We ran DFT (r2SCAN) on the (101) surface plane of ErCo2B2 [I4/mmm] (B-terminated, with Co beneath) and found that its surface energy is 2.8 J/m². We ran DFT (r2SCAN) on SrNiRhSb2 [P4/nmm] and found that its nearest neighbours (Ni–Sb) is 2.55 Å, its nearest neighbours (Rh–Sb) is 2.66 Å and its nearest neighbours (Sr–Sb) is 3.41 Å. When In4GaAs2Sb3 [R3m] is calculated with DFT-PBEsol, the volume is 31 Å³ per atom. We ran hybrid DFT (HSE06) on stannite Cu2ZnGeSe4 [I-42m] and found that its formation energy is -0.5 eV per atom. We ran OFR2 on HfFe6Ir [P4/mmm] (in the unit cell of VFe6Ir) and found that its density of states within about 0.2 eV of the Fermi level is 0.668 states/eV per atom, its spin polarisation near the Fermi level is 2.89 % and its largest spin moment on one atom is 2.563 μB. When AgBr7 [P-1] is calculated with r2SCAN+rVV10, the mean electron effective mass is 0.56 electron masses. We ran r2SCAN + spin-orbit coupling on HfNb4S8 [P63/mmc] and found that its valence spin splitting is 0.00 meV, its valence spin splitting coefficient α is 0.00 eV Å, its conduction spin splitting is 0.00 meV and its conduction spin splitting coefficient α is 0.00 eV Å. We ran r2SCAN, against HSE06's band edges on sodium at the mercury position in Mg3HgS4 [P-43m] and found that its defect's acceptor level, above the valence-band top is 0.91 eV, its defect's deepest level, from the nearer band edge is 0.91 eV, its peak of the defect's emission is 1.49 eV and its defect's classical barrier to capture is 0.95 eV. When NaGeAs3 [P21/m] is calculated with r2SCAN+rVV10, the nearest neighbours (As–As) is 2.44 Å, the nearest neighbours (Ge–As) is 2.50 Å and the nearest neighbours (Na–As) is 2.94 Å. When Rh6IrCu [P4/mmm] is calculated with DFT (r2SCAN), the nearest neighbours (Rh–Ir) is 2.67 Å, the nearest neighbours (Rh–Rh) is 2.67 Å and the nearest neighbours (Rh–Cu) is 2.68 Å. When Sc6PS4 [Cmcm] is calculated with DFT (r2SCAN), the formation energy is -1.8 eV per atom. We ran r2SCAN+rVV10 on K2Pu2SnS6 [C2/m] and found that its mean Bader charge (K) is 0.82 e, its mean Bader charge (Pu) is 1.83 e, its mean Bader charge (Sn) is 1.67 e and its mean Bader charge (S) is -1.16 e. When VP2O7 [Fdd2] is calculated with r2SCAN+U shifted to the HSE06 gap, the onset of direct absorption at 1 per μm is 5.44 eV, the computed onset above band gap is 1.19 eV, the onset of direct absorption at 10 per μm is 6.53 eV, the direct absorption at 589 nm is 0.00 per μm and the efficiency of an ideal solar cell 0.5 μm thick by direct absorption is 0.0 %. When the (11-1) surface plane of Ga(NO2)(NO3)4 [C2] is calculated with r2SCAN+rVV10 (remark: may be polar), the surface energy is 0.2 J/m². We ran DFT (r2SCAN) on TaV3Ga2C2 [P3m1] and found that its interband ε2 (0.5 eV) is 32, its interband ε2 (0.75 eV) is 30, its interband ε2 (1 eV) is 32, its interband ε2 (1.25 eV) is 21, its interband ε2 (1.5 eV) is 18 and its interband ε2 (2 eV) is 19. We ran DFT (r2SCAN) on Ni3CoSe6 [R3] and found that its formation energy is -0.3 eV per atom.